Formula, Symmetry, System, Method, Remark, MAE (positive for easy axis) [meV per atom], Magnetocrystalline anisotropy energy density (positive for an easy axis) [MJ/m³]
HfMnCoPt, Pmmm, on the lattice of VMnCoPt, DFT (PBEsol), doubtful, -0.185, -2.447